{"compound": "trigonal Hg5ZnS3Se3", "space_group": "P3m1, trigonal", "system": "Se-site P (site 1 of 3), sublattice concentration 1/9", "method": "HSE", "substitution energy [eV]": 1.50}
{"compound": "tetragonal YZrSb", "space_group": "I4/mmm, tetragonal", "system": "Sb-site Ga, sublattice concentration 1/10", "method": "GGA-PBEsol", "substitution energy [eV]": 1.26}
{"compound": "Ba4In2O", "space_group": "I41/amd", "system": "Bi substituting for In, 1 in 8", "method": "r2SCAN+SOC", "remark": "doubtful: it includes the strain energy of another functional's geometry", "substitution energy [eV]": -0.89}
{"compound": "SrMgAu2Ge2", "space_group": "C2/m", "system": "Cu substituting for Au, 1 in 8", "method": "r2SCAN+rVV10+SOC", "remark": "doubtful: it includes the strain energy of another functional's geometry", "substitution energy [eV]": 0.60}
{"compound": "tolovkite (IrSbS)", "space_group": "P213", "system": "Br substituting for S, 1 in 8", "method": "DFT-LDA", "remark": "doubtful: it includes the strain energy of another functional's geometry", "substitution energy [eV]": 1.96}
{"compound": "cubic Laves phase TmIr2", "system": "Tm-site Zr, sublattice concentration 1/8", "method": "MACE-MPA-0 (machine-learned potential)", "substitution energy [eV]": 0.48}
{"compound": "rhombohedral MgLaPt4Al2", "space_group": "R-3m, rhombohedral", "system": "Al-site Si, sublattice concentration 1/8", "method": "MACE-MPA-0 (machine-learned potential)", "substitution energy [eV]": 0.68}
{"compound": "Mg3CdZn2S6", "space_group": "R3m", "system": "P substituting for S (site 5 of 6), 1 in 18", "method": "GGA-PBEsol", "remark": "doubtful: it relaxed to a cell whose proportions differ from the given one's by over 8%", "substitution energy [eV]": 2.38}